compound	symmetry	theory	remark	result
F6LiRb2Rh	R-3m	DFT (r2SCAN)	-	unit cell volume (hexagonal axes) 861.6 Å³; number of atoms in the cell 60
I2ORb6	Fm-3m	r2SCAN+rVV10	-	unit cell volume (36 atoms) 1636 Å³
MgI2 (magnesium diiodide)	R-3m	r2SCAN+D3(BJ)	-	unit cell volume (hexagonal axes) 309.5 Å³; number of atoms in the cell 9
SnGe7	P3m1	DFT (PBEsol)	-	unit cell volume 194.0 Å³; number of formula units Z 1
BaCo3O6Sr2	C2	DFT (PBEsol)	-	unit cell volume 353.6 Å³; number of atoms in the cell 24; volume per atom 14.73 Å³
orthorhombic calcium metatantalate	-	DFT (r2SCAN)	-	unit cell volume (Z = 4) 446.4 Å³
In2NSn	P6_3/mmc	optPBE-vdW	-	unit cell volume (Z = 2) 170.0 Å³
CoRh2Ti3	P4/mmm	DFT (r2SCAN)	-	unit cell volume 85.80 Å³; number of atoms in the cell 6
CoTe (cobalt monotelluride)	P4/nmm	r2SCAN+rVV10	-	unit cell volume (Z = 2) 88.48 Å³
Ce2K3Se6Y	C2/m	r2SCAN+rVV10	-	unit cell volume (Z = 2) 726.5 Å³
Cr3Li2O8Ru	P4_332	r2SCAN+U	-	unit cell volume (Z = 4) 575.1 Å³; volume per atom 10.27 Å³
Al3As3Ga2InP3	P1	DFT (PBEsol)	-	unit cell volume 536.1 Å³; number of formula units Z 2
PdSi (palladium monosilicide)	P2_13	PET-MAD-S 1.6 (machine-learned potential)	-	unit cell volume (Z = 4) 113.2 Å³
Y2PdSb2	P63mc	r2SCAN+rVV10	-	unit cell volume (Z = 2) 252.3 Å³; volume per atom 25.23 Å³
CdZnAl3InO8	Cm	r2SCAN+rVV10	-	unit cell volume 302.0 Å³; number of atoms in the cell 28
IrPd3Sc4	P4/mmm	vdW-DF3-opt1	-	unit cell volume (Z = 1) 137.3 Å³
MoO5S	P4/n	r2SCAN+D4	-	unit cell volume 157.4 Å³; number of atoms in the cell 14
SbAsTe3	C2/m	PET-OMAD-S+D3(BJ) (machine-learned potential)	-	unit cell volume (Z = 4) 553.4 Å³; volume per atom 27.67 Å³
zinc blende gallium(III) nitride	-	DFT (r2SCAN)	-	unit cell volume (8 atoms) 91.36 Å³
LaO4Pa	R-3m	DFT (r2SCAN)	-	unit cell volume (hexagonal axes) 254.7 Å³; number of formula units Z 3
Au3La2Zn	Fmmm	DFT (r2SCAN)	-	unit cell volume (48 atoms) 1144 Å³; volume per atom 23.83 Å³
Fe16La2V	R3m	DFT (PBE)	-	unit cell volume (hexagonal axes) 801.4 Å³; number of atoms in the cell 57
Br4CsIn	Ama2	r2SCAN+rVV10	-	unit cell volume 895.9 Å³; number of atoms in the cell 24
Cu2MgSnS4 (copper magnesium tin sulfide)	I-4	DFT (r2SCAN)	-	unit cell volume 327.7 Å³; number of atoms in the cell 16; volume per atom 20.48 Å³
CaSb2Te4	R-3m	r2SCAN+rVV10	-	unit cell volume (hexagonal axes) 691.3 Å³; number of atoms in the cell 21
HfNb2N3	P2/m	WC	-	unit cell volume 131.1 Å³; number of formula units Z 2
Ga2Mg	Fd-3m	PET-OMAD-S (machine-learned potential)	-	unit cell volume (Z = 8) 447.4 Å³
ZrW2O8	P-3m1	rVV10	doubtful: it relaxed to a cell whose proportions differ from the given one's by over 8%	unit cell volume (11 atoms) 176.8 Å³
cubic SrHfO3	Pm-3m	RPBE	-	unit cell volume 72.44 Å³; number of formula units Z 1
C32H28CaO14PbS4	C2/m	r2SCAN+rVV10	-	unit cell volume 1658 Å³; number of atoms in the cell 160
B2FeRu5Sc2	P4/mbm	DFT (r2SCAN)	-	unit cell volume (20 atoms) 258.0 Å³
Y2GaInN4	Cmmm	DFT (PBEsol)	-	unit cell volume 211.2 Å³; number of formula units Z 2